Calculated properties

SnSeS (P21/c) by a learned potential, harmonic, on a structure that the potential relaxed and DFT didn't → first phononic band gap edge ratio from a machine-learned interatomic potential (upper/lower, 1 when there is no gap) 1.12, EZP (ML potential) 32.0 meV per atom, vibrational entropy at 298 K by a learned potential 113.4 J/(mol K)
palladium chromium sulfide PdCr3S6 (R-3) by r2SCAN → E_above_hull 73 meV per atom, cohesive energy of the solid 4.04 eV/atom, density of states at the Fermi level 0.38 per eV per atom, Sommerfeld constant without mass enhancement 8.9 mJ/(mol K²), calculated density 4.28 g/cm^3
Ta-Nb-Ir compound Ta2NbIr (P42/mmc) by r2SCAN → E_above_hull 0.0 meV per atom, cohesive energy of the solid 7.89 eV/atom, density of states at the Fermi level 0.38 per eV per atom, Sommerfeld constant without mass enhancement 3.56 mJ/(mol K²), calculated density 15.79 g/cm^3, formation energy E_f calculated with spin–orbit coupling (SOC) -0.547 eV/atom
CrHf3N5 (Cmcm) by a learned potential, harmonic, on a structure that the potential relaxed and DFT didn't → first phononic band gap edge ratio from a machine-learned interatomic potential (upper/lower, 1 when there is no gap) 1.1, EZP (ML potential) 70.8 meV per atom, vibrational entropy at 298 K by a learned potential 166.5 J/(mol K)
Ba-Cu-In compound BaCuIn2 (Cmcm) by r2SCAN → E_above_hull 91 meV per atom, cohesive energy of the solid 3.08 eV/atom, density of states at the Fermi level 0.42 per eV per atom, Sommerfeld constant without mass enhancement 3.92 mJ/(mol K²), calculated density 6.56 g/cm^3
Y-Mg-Zn compound YMgZn17 (R3m) by r2SCAN → E_above_hull 22 meV per atom, cohesive energy of the solid 1.78 eV/atom, density of states at the Fermi level 0.22 per eV per atom, Sommerfeld constant without mass enhancement 9.9 mJ/(mol K²), calculated density 6.97 g/cm^3
Mg-Al-Bi compound Mg6AlBi (Amm2) by r2SCAN → E_above_hull 117 meV per atom, cohesive energy of the solid 2.01 eV/atom, density of states at the Fermi level 0.33 per eV per atom, Sommerfeld constant without mass enhancement 6.16 mJ/(mol K²), calculated density 3.50 g/cm^3, formation energy E_f calculated with spin–orbit coupling (SOC) 0.022 eV/atom
vanadium cobalt germanide VCoGe (Pnma), +2% biaxial strain in the (100) plane by PBEsol+DMFT → γel 5.013 mJ/(mol K²)
yttrium niobium germanide YNbGe (P4/nmm) by PBEsol+DMFT → γel 12.363 mJ/(mol K²)
vanadium iron germanide VFeGe (C2/m) by r2SCAN → E_above_hull 103 meV per atom, cohesive energy of the solid 4.56 eV/atom, density of states at the Fermi level 0.60 per eV per atom, Sommerfeld constant without mass enhancement 4.26 mJ/(mol K²), calculated density 7.68 g/cm^3
CsTl2CdCl5 (I4/mcm) by r2SCAN+rVV10 → CV,m at 50 K 133.2 J/(mol K), CV,m at 100 K 183.6 J/(mol K), CV,m at 200 K 211.5 J/(mol K), CV,m at 298 K 217.8 J/(mol K), CV,m at 600 K 223.2 J/(mol K), CV,m at 1000 K 224.1 J/(mol K)
hafnium zirconium oxide HfZr3O (P1) by a learned potential, quasi-harmonic to first order, at constant pressure, without any electrons' part, on a structure that the potential relaxed and DFT didn't → constant-pressure heat capacity at 300 K from a machine-learning potential 114.0 J/(mol K)
Sc-Zr-Al compound ScZrAl2 (Cmmm) by r2SCAN → E_above_hull 44 meV per atom, cohesive energy of the solid 4.69 eV/atom, density of states at the Fermi level 0.62 per eV per atom, Sommerfeld constant without mass enhancement 5.88 mJ/(mol K²), calculated density 4.10 g/cm^3
Ti3Rh2Ga3 (P-62m) by r2SCAN → E_above_hull 73 meV per atom, cohesive energy of the solid 4.85 eV/atom, density of states at the Fermi level 0.41 per eV per atom, Sommerfeld constant without mass enhancement 7.68 mJ/(mol K²), calculated density 7.47 g/cm^3
Ca10Si6F (I-42m) by r2SCAN → E_above_hull 6 meV per atom, cohesive energy of the solid 3.81 eV/atom, density of states at the Fermi level 0.57 per eV per atom, Sommerfeld constant without mass enhancement 23.0 mJ/(mol K²), calculated density 2.29 g/cm^3
TiSi (titanium monosilicide) (P21/m) by PBEsol+DMFT → γel 1.868 mJ/(mol K²)
Ca-In compound CaIn5 (Immm) by r2SCAN → cohesive energy of the solid 2.62 eV/atom, density of states at the Fermi level 0.42 per eV per atom, Sommerfeld constant without mass enhancement 6.00 mJ/(mol K²), calculated density 6.51 g/cm^3
Rh3Ru2FeSc2B2 (Pbam) by r2SCAN → E_above_hull 21 meV per atom, cohesive energy of the solid 6.10 eV/atom, density of states at the Fermi level 0.35 per eV per atom, Sommerfeld constant without mass enhancement 8.3 mJ/(mol K²), calculated density 8.65 g/cm^3
Y-In-Ga compound Y2InGa (P4/mmm) by r2SCAN → E_above_hull 75 meV per atom, cohesive energy of the solid 3.99 eV/atom, density of states at the Fermi level 0.49 per eV per atom, Sommerfeld constant without mass enhancement 4.64 mJ/(mol K²), calculated density 6.14 g/cm^3
Nb2PtAu2 (Immm) by r2SCAN → E_above_hull 38 meV per atom, cohesive energy of the solid 5.42 eV/atom, density of states at the Fermi level 0.70 per eV per atom, Sommerfeld constant without mass enhancement 8.20 mJ/(mol K²), calculated density 15.25 g/cm^3, formation energy E_f calculated with spin–orbit coupling (SOC) -0.366 eV/atom
B2 rhodium aluminide (RhAl) (Pm-3m) by PBEsol+DMFT → γel 1.182 mJ/(mol K²)
Rh6HfGe3P (P-6m2) by r2SCAN → E_above_hull 72 meV per atom, cohesive energy of the solid 5.61 eV/atom, density of states at the Fermi level 0.46 per eV per atom, Sommerfeld constant without mass enhancement 12.0 mJ/(mol K²), calculated density 10.76 g/cm^3, formation energy E_f calculated with spin–orbit coupling (SOC) -0.698 eV/atom
Co-Al compound Co7Al (Fm-3m), +2.25% biaxial strain in the (001) plane, other dimensions held by PBEsol+DMFT → γel 80.80 mJ/(mol K²)
calcium gallium tin nitride Ca4GaSnN2 (Amm2) by r2SCAN → E_above_hull 88 meV per atom, cohesive energy of the solid 3.84 eV/atom, density of states at the Fermi level 0.20 per eV per atom, Sommerfeld constant without mass enhancement 3.76 mJ/(mol K²), calculated density 3.74 g/cm^3, formation energy E_f calculated with spin–orbit coupling (SOC) -0.836 eV/atom
Ca-Sn-Bi compound Ca2Sn2Bi3 (C2/m) by r2SCAN+rVV10 → E_above_hull 77 meV per atom, cohesive energy of the solid 3.18 eV/atom, density of states at the Fermi level 0.24 per eV per atom, Sommerfeld constant without mass enhancement 3.99 mJ/(mol K²), calculated density 6.94 g/cm^3, formation energy E_f calculated with spin–orbit coupling (SOC) -0.457 eV/atom
strontium lanthanum gold silicide SrLaAuSi3 (Fmmm) by r2SCAN → E_above_hull 36 meV per atom, cohesive energy of the solid 4.62 eV/atom, density of states at the Fermi level 0.43 per eV per atom, Sommerfeld constant without mass enhancement 6.12 mJ/(mol K²), calculated density 6.10 g/cm^3, formation energy E_f calculated with spin–orbit coupling (SOC) -0.778 eV/atom
Y-Au-In compound Y3Au2In9 (Immm) by r2SCAN → E_above_hull 100 meV per atom, cohesive energy of the solid 3.37 eV/atom, density of states at the Fermi level 0.30 per eV per atom, Sommerfeld constant without mass enhancement 9.9 mJ/(mol K²), calculated density 8.35 g/cm^3, formation energy E_f calculated with spin–orbit coupling (SOC) -0.463 eV/atom
Ca-Ag-Zn compound CaAg8Zn4 (I4/mmm) by r2SCAN → E_above_hull 0.0 meV per atom, cohesive energy of the solid 2.52 eV/atom, density of states at the Fermi level 0.33 per eV per atom, Sommerfeld constant without mass enhancement 10.1 mJ/(mol K²), calculated density 8.55 g/cm^3
Na-Tc-Pb compound Na2TcPb (P-6m2) by PET-OMat, harmonic, at constant volume, on a structure that the potential relaxed and DFT didn't → harmonic vibrational heat capacity at T = 298 K using a machine-learning force field (MLFF) 96.8 J/(mol K)
Mg-Au-In compound MgAuIn (P-62m) by r2SCAN → E_above_hull 48 meV per atom, cohesive energy of the solid 2.93 eV/atom, density of states at the Fermi level 0.30 per eV per atom, Sommerfeld constant without mass enhancement 2.10 mJ/(mol K²), calculated density 9.20 g/cm^3, formation energy E_f calculated with spin–orbit coupling (SOC) -0.434 eV/atom
Ta5W4Pt (P4/mmm) by r2SCAN → E_above_hull 59 meV per atom, cohesive energy of the solid 7.93 eV/atom, density of states at the Fermi level 0.57 per eV per atom, Sommerfeld constant without mass enhancement 13.5 mJ/(mol K²), calculated density 18.11 g/cm^3, formation energy E_f calculated with spin–orbit coupling (SOC) -0.196 eV/atom
Y-Ni-Ga compound Y2Ni15Ga2 (R-3m) by r2SCAN → E_above_hull 64 meV per atom, cohesive energy of the solid 4.64 eV/atom, density of states at the Fermi level 0.85 per eV per atom, Sommerfeld constant without mass enhancement 38.2 mJ/(mol K²), calculated density 8.33 g/cm^3